DFT results

orthorhombic Sc11Ir4Al9 in Cmmm, iridium-193 Mössbauer spectra
functional: r²SCAN
isomer shift against Ir metal (Ir): 1.73 mm/s

hexagonal IrNb3Te6 in P6322, iridium-193 Mössbauer spectra
functional: r²SCAN
isomer shift against Ir metal (Ir): -1.56 mm/s

hexagonal BaIrO3 in P63/mmc, iridium-193 Mössbauer spectra
functional: r²SCAN
isomer shift against Ir metal (Ir): -0.84 mm/s